DFT results

Y5ZrRh6 (space group Immm) by r²SCAN → energy above hull 9 meV/atom, cohesive energy 5.78 eV/atom, states at Fermi level 0.53 per eV per atom, unenhanced Sommerfeld coefficient 14.9 mJ/(mol K²), density 8.15 g/cm³
trigonal RuRhCoAl (11-20) (space group P3m1), t_film = 5.4 Å by PBEsol+DMFT → electronic heat capacity coefficient γ 86.64 mJ/(mol K²)
tetragonal ordered ScNbSn₀.₇₅Ge₀.₂₅ (space group I4mm) by PBEsol+DMFT → electronic heat capacity coefficient γ 8.775 mJ/(mol K²)
cubic VCo (space group Pm-3m) by PBEsol+DMFT → electronic heat capacity coefficient γ 28.98 mJ/(mol K²)
orthorhombic LaNi₂AsN (space group Cmcm) by r²SCAN → energy above hull 0.0 meV/atom, cohesive energy 5.01 eV/atom, states at Fermi level 0.70 per eV per atom, unenhanced Sommerfeld coefficient 8.30 mJ/(mol K²), density 7.87 g/cm³
orthorhombic TiNb₆Rh (space group Cmmm) by r²SCAN → energy above hull 78 meV/atom, cohesive energy 6.23 eV/atom, states at Fermi level 1.03 per eV per atom, unenhanced Sommerfeld coefficient 19.36 mJ/(mol K²), density 8.55 g/cm³
monoclinic Sr₈V₆O₁₉ (space group C2) by r²SCAN+U → isochoric heat capacity (50 K) 112 J/(mol K), isochoric heat capacity (100 K) 307 J/(mol K), isochoric heat capacity (200 K) 548 J/(mol K), isochoric heat capacity (298 K) 663 J/(mol K), isochoric heat capacity (600 K) 776 J/(mol K), isochoric heat capacity (1000 K) 805 J/(mol K)
orthorhombic Co₂AgCu (space group Pmma) by PBEsol+DMFT → electronic heat capacity coefficient γ 81.00 mJ/(mol K²)
hexagonal Co₃Ni (space group P6₃/mmc), -1.6% strain applied along the [1-100] axis by PBEsol+DMFT → electronic heat capacity coefficient γ 81.92 mJ/(mol K²)
monoclinic InRuO₄ (space group P2₁/c) by PET-OMat, harmonic, at constant volume, on a structure that the potential relaxed and DFT didn't → harmonic heat capacity at 298 K by a learned potential 117.0 J/(mol K)
tetragonal ErRh₂B₂C (space group I4/mmm) by r²SCAN → energy above hull 15 meV/atom, states at Fermi level 0.33 per eV per atom, unenhanced Sommerfeld coefficient 4.62 mJ/(mol K²), density 9.30 g/cm³
tetragonal Ni₈Mg (space group I4/mmm), same cell size and shape as Ni₈Al by PBEsol+DMFT → electronic heat capacity coefficient γ 103.05 mJ/(mol K²)
tetragonal La₂NiCu₃Ge₄ (space group P-4m2) by r²SCAN → energy above hull 50 meV/atom, cohesive energy 4.56 eV/atom, states at Fermi level 0.45 per eV per atom, unenhanced Sommerfeld coefficient 10.6 mJ/(mol K²), density 7.60 g/cm³
La3MgAlS7 (space group P63) by r²SCAN → vibrational entropy (50 K) 34 J/(mol K), vibrational entropy (100 K) 112 J/(mol K), vibrational entropy (200 K) 253 J/(mol K), vibrational entropy (298 K) 358 J/(mol K), vibrational entropy (600 K) 556 J/(mol K), vibrational entropy (1000 K) 706 J/(mol K)
IrNi5 (space group P-62m), at 16 GPa by PBEsol+DMFT → electronic heat capacity coefficient γ 45.720 mJ/(mol K²)
tetragonal Hf₈In (space group I4/mmm) by r²SCAN → energy above hull 19 meV/atom, cohesive energy 5.99 eV/atom, states at Fermi level 0.84 per eV per atom, unenhanced Sommerfeld coefficient 17.82 mJ/(mol K²), density 12.84 g/cm³, formation energy with spin-orbit coupling -0.064 eV/atom
CoV2S6 (space group C2/m) by r²SCAN+rVV10 → isochoric heat capacity (50 K) 27.0 J/(mol K), isochoric heat capacity (100 K) 86.4 J/(mol K), isochoric heat capacity (200 K) 164.7 J/(mol K), isochoric heat capacity (298 K) 193.5 J/(mol K), isochoric heat capacity (600 K) 216.0 J/(mol K), isochoric heat capacity (1000 K) 221.4 J/(mol K)
trigonal NiCuSb₂ (space group P-3m1) by r²SCAN → energy above hull 14 meV/atom, cohesive energy 3.54 eV/atom, states at Fermi level 0.35 per eV per atom, unenhanced Sommerfeld coefficient 3.32 mJ/(mol K²), density 8.31 g/cm³, formation energy with spin-orbit coupling -0.127 eV/atom
monoclinic Au₂SbF₈ (space group C2/m) by r²SCAN+rVV10 → isochoric heat capacity (50 K) 74 J/(mol K), isochoric heat capacity (100 K) 138 J/(mol K), isochoric heat capacity (200 K) 199 J/(mol K), isochoric heat capacity (298 K) 229 J/(mol K), isochoric heat capacity (600 K) 261 J/(mol K), isochoric heat capacity (1000 K) 270 J/(mol K)
tetragonal Co₃Ni₁₂Pt (space group P4/mmm) by r²SCAN → energy above hull 22 meV/atom, cohesive energy 4.74 eV/atom, states at Fermi level 1.09 per eV per atom, unenhanced Sommerfeld coefficient 41.0 mJ/(mol K²), density 10.19 g/cm³, formation energy with spin-orbit coupling -0.010 eV/atom
K2Sc2Bi2S (space group I4/mmm) by r²SCAN+rVV10 → energy above hull 0.0 meV/atom, cohesive energy 3.79 eV/atom, states at Fermi level 0.18 per eV per atom, unenhanced Sommerfeld coefficient 2.87 mJ/(mol K²), density 4.74 g/cm³, formation energy with spin-orbit coupling -1.147 eV/atom
tetragonal Ca₂Pt₄AuGe₃ (space group P-4m2) by r²SCAN → energy above hull 56 meV/atom, cohesive energy 4.95 eV/atom, states at Fermi level 0.51 per eV per atom, unenhanced Sommerfeld coefficient 12.1 mJ/(mol K²), density 11.11 g/cm³, formation energy with spin-orbit coupling -0.728 eV/atom
orthorhombic Mn₃Pt₄Zn (space group Pmmm) by r²SCAN → energy above hull 12 meV/atom, cohesive energy 4.95 eV/atom, states at Fermi level 0.16 per eV per atom, unenhanced Sommerfeld coefficient 3.12 mJ/(mol K²), density 14.35 g/cm³, formation energy with spin-orbit coupling -0.693 eV/atom
InGa2N3 (space group Cc) by r²SCAN → vibrational entropy (50 K) 6.0 J/(mol K), vibrational entropy (100 K) 26.4 J/(mol K), vibrational entropy (200 K) 70.2 J/(mol K), vibrational entropy (298 K) 109.2 J/(mol K), vibrational entropy (600 K) 196.2 J/(mol K), vibrational entropy (1000 K) 268.8 J/(mol K)